First-principles data

Fe2B (101) [I4/mcm] on a KNO3 (11-20) [R3m] substrate by r2SCAN+rVV10 -> shortest distance across 1.39 Å, interface dipole 0.82 eV
Ag7Cu2 (I4/mmm, #139) by r²SCAN -> interband ε2 (0.5 eV) 13, interband ε2 (0.75 eV) 4.7, interband ε2 (1 eV) 1.6, interband ε2 (1.25 eV) 0.75, interband ε2 (1.5 eV) 0.47, interband ε2 (2 eV) 1.1
Pt2Si (101) [I4/mmm] on a MnPt (110) [P4/mmm] substrate by r2SCAN+rVV10 -> work of separation 3.01 J/m², shortest distance across 2.49 Å, contact potential 0.61 eV
IrMoNbZr (F-43m, #216) by r²SCAN -> states at the Fermi level 0.32 per eV per atom
B2NbO6Rb (R-3, #148) by r²SCAN -> density 3.730 g/cm³, mean distance to the nearest neighbour 1.597 Å, lattice constant a 5.145 Å, lattice constant c 17.24 Å, mean distance from the Rb site to its 6 nearest neighbours 3.044 Å
Cs2Ge3O9Ti (P6_3/m, #176) by r2SCAN shifted to the HSE06 gap -> refractive index at long wavelengths 1.81, electronic permittivity 3.26, refractive index at 589 nm 1.84, birefringence at long wavelengths 0.067, birefringence at 589 nm 0.075, Abbe number 35
BaGe4O9 (P321, #150), F-for-O substitution, Wyckoff position 6g (0.11, 0.79, 0.69) by HSE06 (remark: The perfect crystal gains by a distortion that a defect or a carrier set off in another calculation, so it is probably unstable at 0 K, and these numbers are for the undistorted form) -> transition level above valence band (+1/-1) 3.99 eV, transition level below conduction band (+1/-1) 1.27 eV
FePt5Ti4 (P4/mmm, #123) by r²SCAN -> interband ε2 (0.5 eV) 69, interband ε2 (0.75 eV) 41, interband ε2 (1 eV) 33, interband ε2 (1.25 eV) 27, interband ε2 (1.5 eV) 20, interband ε2 (2 eV) 17
Sc4ZrN4 (I4/m) by r²SCAN -> permittivity at 633 nm (ε1) -2.4, permittivity at 633 nm (ε2) 7.0
cubic diamond (C), Na in an interstitial position, in the growth regime where the defect forms most readily by r2SCAN with HSE06 band edges (remark: further charges may be stable) -> formation energy with Fermi level at valence band top (charge +1) 14.90 eV, formation energy with Fermi level at valence band top (charge 0) 18.71 eV
Au4RuY5 (P4/mmm, #123) by r²SCAN -> volume 22.3 Å³/atom
CaF7P (P-1, #2) by r²SCAN -> mean electron mass 0.67 m_e
FeMgO4 (Pnc2, #30), in the MgRuO4 lattice by MACE-MPA-0 (machine-learned potential) -> lowest optical phonon at the zone centre (negative if imaginary) 111.0 cm⁻¹
BiCa4NTe (Cmcm, #63), (101) slab, outermost layer BiCa4NTe, subsurface BiCa4NTe, from the bulk band edges by HSE06 -> surface ionization energy 3.74 eV
F6GaK2Li (Fm-3m, #225), Si-for-Ga substitution by r2SCAN with HSE06 band edges (remark: further charges may be stable) -> unpaired electrons (charge +1) 0.00, unpaired electrons (charge 0) 1
Co3Cu3O16Te2 (P1, #1) by r2SCAN+U -> other spins edge below the valence band top 0.02 eV, other spins edge above the conduction band bottom 0.03 eV
ordered In0.5Ga1.5O3 (P-1, #2), As in an interstitial position by the study of a defect (r2SCAN, against HSE06's band edges) -> defect's formation energy in mid-gap, under the growth that favours it 1.77 eV, interstitial's formation energy in mid-gap, from its element 1.77 eV
Na2Ta2(P2O7)3 (P63/m) by HSE06 -> electronic permittivity 2.58, refractive index 1.61, birefringence 0.025, reflectance below the gap 0.054, electronic polarisability 37.2 Å³ per formula unit
D019 Fe3Sn by r²SCAN -> field gradient Vzz (Fe) -2.43 ×10²¹ V/m², field gradient's asymmetry (Fe) 0.87, field gradient Vzz (Sn) 0.03 ×10²¹ V/m²
rutile MgF2 (P42/mnm), F vacancy by r2SCAN with HSE06 band edges -> zero phonon line (hole capture at charge 0) 6.96 eV, relaxation energy (hole capture at charge 0) 2.10 eV, mean phonon energy (hole capture at charge 0) 52 meV, lower bound on the Huang Rhys factor (hole capture at charge 0) 40.8, classical barrier to nonradiative capture (hole capture at charge 0) 2.81 eV, emission peak if radiative (hole capture at charge 0) 4.86 eV
BiBrCl4 (C2/c, #15) by r2SCAN+rVV10 -> layer electron affinity 4.81 eV, layer thickness between outermost nuclei 6.31 Å, layer spacing in the crystal 9.69 Å, shortest contact between layers 3.50 Å
SnSeTe (P-3m1), on the lattice of TiSeTe by rev-vdW-DF2 -> lowest optical phonon at the zone centre (negative if imaginary) 36.63 cm⁻¹
Cs2CuRhF6 (Fm-3m) by PBEsol -> theoretical band gap 0.66 eV
Mn3Fe (Amm2) by r²SCAN -> energy of formation 0.15 eV/atom
Mg2O8Ta2V (C2/c, #15) by r2SCAN+U -> rms displacement along one axis at 298 K (Mg) 0.076 Å, rms displacement along one axis at 298 K (Ta) 0.060 Å, rms displacement along one axis at 298 K (V) 0.067 Å, rms displacement along one axis at 298 K (O) 0.077 Å
Ba3Fe2PtO9 (P-3m1) by r2SCAN+U -> field gradient Vzz (Fe) 2.04 ×10²¹ V/m², field gradient's asymmetry (Fe) 0.00
Co4Hf3V (P4/mmm, #123) by PBEsol+DMFT -> largest lasting moment of a d shell in the paramagnet 0.660 μB, largest instantaneous moment of a d shell 2.016 μB, mass enhancement of the quasiparticles 1.798
BaN2Zr (I-42d, #122) by r²SCAN -> hole mass (in the ab plane) 0.81 m_e, hole mass (along c) 1.8 m_e
amorphous Al46Ge24Mg19Si11 oxide by r2SCAN+rVV10 (remark: a learned potential made the glass) -> density 3.444 g/cm³, Young's modulus 110.548 GPa, mean coordination of the cations 4.491, mean bond length 1.826 Å, formation energy -2.738 eV/atom
NaZn2InTe4 (I-42m) by DD-r2SCANH with spin-orbit coupling -> theoretical band gap 1.94 eV
ordered Sn0.25Ge0.125Si0.625 (Imm2, #44) by WC (remark: doubtful: it includes the strain energy of another functional's geometry) -> energy relative to the Amm2 order 11.55 meV/atom
B2Al5P7 (R3m), at 2 GPa by TPSS -> theoretical band gap 1.10 eV